Within DFT-PBE, tetragonal intermetallic Pt2CuAl6 (#139) is found to have a cell volume of 307.5 Å³ and a number of atoms in the cell of 18.
Be4Mo2CN4 (R3m) was studied in DFT-r2SCAN, where its conventional cell volume (hexagonal axes, 33 atoms) equals 269.6 Å³ and its volume per atom equals 8.170 Å³.
hexagonal gold bismuth sulfide (AuBiS2) (#187) was studied in PET-OMAD-S (machine-learned potential), where its volume of the unit cell (Z = 1) equals 108.5 Å³.
Within PET-MAD-S 1.6 (machine-learned potential), monoclinic aluminum orthotantalate (#13) is found to have a unit cell volume (Z = 2) of 120.6 Å³.
Within optPBE-vdW, ZnNiPd6 (P4/mmm) is found to have a unit-cell volume (Z = 1) of 118.3 Å³.
Within DFT-r2SCAN, orthorhombic Ga3BAs2Sb2 (#25) is found to have a cell volume V of 184.7 Å³ and a number of formula units Z of 1.
rhombohedral intermetallic WRu4Ga3 (#166) was studied in DFT-r2SCAN, where its conventional cell volume (hexagonal axes, 24 atoms) equals 332.4 Å³.
Within r2SCAN+D3(BJ), IrSnS4 (P2/m) is found to have a unit-cell volume of 115.4 Å³, a number of formula units Z of 1 and a volume per atom of 19.24 Å³.
triclinic CHfSiO6 (#1) was studied in DFT-PBEsol, where its volume of the conventional unit cell (Z = 1) equals 106.1 Å³.
monoclinic Zr2HfBC (#15) was studied in r2SCAN+SOC, where its cell volume equals 323.2 Å³ and its number of formula units Z equals 4.
hexagonal WC (P-6m2) was studied in revPBE, where its volume of the conventional unit cell equals 21.21 Å³, its number of formula units Z equals 1 and its volume per atom equals 10.60 Å³.
Within SevenNet-0 (machine-learned potential), scheelite zirconium orthogermanate is found to have a conventional cell volume (24 atoms) of 260.3 Å³ and a volume per atom of 10.85 Å³.
tetragonal rubidium sodium molybdenum oxide (RbNaMoO4) (#82) was studied in DFT-r2SCAN, where its unit cell volume equals 279.9 Å³ and its number of atoms in the cell equals 14.
Within optB86b-vdW, tetragonal strontium iridium indium silicide (Sr2Ir2InSi) (#99) is found to have a conventional cell volume (Z = 1) of 143.3 Å³.
tetragonal tantalum thallium telluride (Ta4TlTe2) (#139) was studied in DFT-r2SCAN, where its conventional cell volume (14 atoms) equals 330.7 Å³ and its volume per atom equals 23.62 Å³.
cubic intermetallic PtIn2 (#225) was studied in r2SCAN+rVV10, where its unit cell volume (Z = 4) equals 259.1 Å³ and its volume per atom equals 21.59 Å³.